| Formula | Space group | Method | Refractive index at 589 nm nearly normal to the bc plane | Index of refraction along b at a wavelength of 589 nm | n (λ = 589 nm, E at 6° to c) |
|---|---|---|---|---|---|
| Ag1 Gd1 S1 Se1 | P2₁ | r²SCAN shifted to the HSE06 gap | 2.92 | 3.00 | 3.00 |